First-principles data

PBE predicts that antiperovskite Mn3PtN [Pm-3m] has a unit cell volume (5 atoms) of 59.85 Å³ and a volume per atom of 11.97 Å³.
r²SCAN predicts that YAl [Pm-3m] has a unit-cell volume (Z = 1) of 46.66 Å³.